Task: estimate the AM05 result for In2S2Te in I41md.
Answer: unit-cell volume (Z = 4) 649.5 Å³ and volume per atom 32.48 Å³

Task: estimate the DFT (r2SCAN) result for AuCu3-type LaPd3.
Answer: volume of the conventional unit cell (4 atoms) 74.16 Å³ and volume per atom 18.54 Å³